Computed values

MgTiN2 (R-3m) by r2SCAN => calculated band gap Eg 0.64 eV
CaAgBi (P63mc) by r2SCAN => calculated band gap Eg 0.08 eV
NaH3F4 (R-3) by HSE06 => calculated band gap Eg 9.90 eV
Ga3ScO6 (R3) by PBE => calculated band gap Eg 3.40 eV
defect chalcopyrite cadmium indium selenide (I-4) by PBEsol+D3(BJ) => calculated band gap Eg 0.85 eV [experiment: band gap = 1.3 eV (β, indirect, absorption edge)]
CaMgTe2 (Pna21) by HSE06 => calculated band gap Eg 2.75 eV
Y2CNIBr, nanosheet, in the La2CNIBr lattice by LDA => calculated band gap Eg 0.00 eV
Ba2SnTe3 (Imm2) by r2SCAN+rVV10 => calculated band gap Eg 1.04 eV